First-principles data

At the DFT (r2SCAN) level, ScMgPt2 (I4/mmm) shows a conventional cell volume (Z = 2) of 132.7 Å³ and a volume per atom of 16.59 Å³.
According to DFT (r2SCAN), U₅C₂PS₂ (No. 160) has a unit-cell volume (hexagonal axes, 30 atoms) of 585.9 Å³.
At the CHGNet 0.3.0 (machine-learned potential) level, Ba₂BiTaO₆ (No. 123) shows a unit cell volume of 164.2 Å³, a number of atoms in the cell of 10 and a volume per atom of 16.42 Å³.
At the DFT (PBEsol) level, V4GeTe8 (F-43m) shows a volume of the conventional unit cell of 1262 Å³ and a number of formula units Z of 4.